{"formula": "BaCa12", "sg": "I4/mmm", "xc": "r²SCAN", "mean Bader basin volume (Ba) [Å³]": 43.0, "mean Bader basin volume (Ca) [Å³]": 39.0}
{"formula": "Ti3Mo2", "sg": "No. 139", "xc": "r²SCAN", "volume [Å³ per atom]": 16.2}
{"formula": "GdYRh2Ga", "sg": "No. 44", "xc": "r²SCAN", "magnetic moment [μB per atom]": 0.00}
{"formula": "Ir2MnTe6(010) surface", "sg": "No. 12", "case": "4.0 Å thick film", "xc": "HSEsol", "calculated band gap [eV]": 0.00}
{"formula": "CrTiO4", "sg": "No. 65", "xc": "r²SCANh", "remark": "the magnetic order is undecided", "lead of parallel spins over the best other order [meV per magnetic atom]": 26}
{"formula": "MgZn3F8(100) surface", "sg": "No. 8", "case": "F termination above Zn and 2 F, from the bulk band edges", "xc": "r²SCAN", "surface electron affinity [eV]": 3.50}
{"formula": "Y3RhO6", "sg": "No. 148", "xc": "r²SCAN", "hole mass (in the ab plane) [m_e]": 5.6, "hole mass (along c) [m_e]": 8.7}
{"formula": "BaCaIn2Sn2", "sg": "No. 164", "xc": "r²SCAN", "nearest neighbours (In–Sn) [Å]": 2.87, "nearest neighbours (Ca–Sn) [Å]": 3.34, "nearest neighbours (Ba–In) [Å]": 3.55}
{"formula": "KNd(SO4)2", "sg": "No. 2", "xc": "r²SCAN shifted to the HSE06 gap", "remark": "4f levels left out", "onset of direct absorption at 1 per μm [eV]": 7.60, "calculated onset above band gap [eV]": 0.08, "onset of direct absorption at 10 per μm [eV]": 7.82, "direct absorption at 589 nm [per μm]": 0.00, "efficiency of an ideal solar cell 0.5 μm thick by direct absorption [%]": 0.0}
{"formula": "Ag2ZnIn", "sg": "No. 123", "xc": "r²SCAN", "nearest neighbours (Ag–Zn) [Å]": 2.72, "nearest neighbours (Ag–In) [Å]": 2.99}
{"formula": "Ca8Cu2Au", "sg": "No. 8", "xc": "r²SCAN", "electrons per atom (filled shells, Cu 3d)": 9.9, "band centre from the Fermi level (filled shells, Cu 3d) [eV]": -2.93, "electrons per atom (filled shells, Au 5d)": 9.8, "band centre from the Fermi level (filled shells, Au 5d) [eV]": -4.88}
{"formula": "NbAuZn2", "sg": "P4/mmm", "xc": "r²SCAN", "interband ε2 (0.5 eV)": 51, "interband ε2 (0.75 eV)": 37, "interband ε2 (1 eV)": 34, "interband ε2 (1.25 eV)": 24, "interband ε2 (1.5 eV)": 22, "interband ε2 (2 eV)": 16}
{"formula": "PdSiSe3", "sg": "C2/m", "case": "at 600 K", "xc": "r²SCAN+rVV10", "median speed (heat carriers along the worst direction) [km/s]": 0.88, "median lifetime (heat carriers along the worst direction) [ps]": 13}
{"formula": "Pd9SnBi2", "sg": "P4/mmm", "xc": "r²SCAN", "electrons per atom (filled shells, Bi 6s)": 1.7, "band centre from the Fermi level (filled shells, Bi 6s) [eV]": -11.52, "electrons per atom (filled shells, Bi 6p)": 3.0, "band centre from the Fermi level (filled shells, Bi 6p) [eV]": -4.74}
{"formula": "Ga7AlO12", "sg": "No. 2", "case": "H_i", "xc": "HSE", "remark": "further charges may be stable", "transition level above valence band (+1/-1) [eV]": 4.31, "transition level below conduction band (+1/-1) [eV]": 0.06}
{"formula": "BaSrAg2Ga2", "sg": "No. 164", "xc": "MACE-MPA-0 (machine-learned potential)", "elastic constant C44 [GPa]": 19.45, "Poisson's ratio (Hill average)": 0.292, "longitudinal speed of sound in a polycrystal [km/s]": 3.040, "transverse speed of sound in a polycrystal [km/s]": 1.647, "elastic Debye temperature [K]": 179.7}